Computed values

formula; symmetry; system; functional; frequency below which heat is carried (50%) [cm-1]; frequency below which heat is carried (90%) [cm-1]
AlB2-type HfB2; -; at 600 K; DFT-r2SCAN; 125; 525
Y2SiCl2; P-3m1; at 300 K; r²SCAN+rVV10; 73; 138
Al2SnTe; I-42d; at 300 K; r²SCAN+rVV10; 38; 82
SrZn(SO4)2; R-3; at 300 K; DFT-r2SCAN; 63; 178
Mg(VO)2(PO4)2; P21/c; at 300 K; r²SCAN+U; 75; 224
Ag2Ga2TeSe3; C2; at 300 K; r²SCAN+rVV10; 37; 97
HgGa4P4Se; R3m; at 300 K; DFT-r2SCAN; 90; 137
Mn2FeNbO6; R3; at 600 K; r²SCAN+U; 70; 186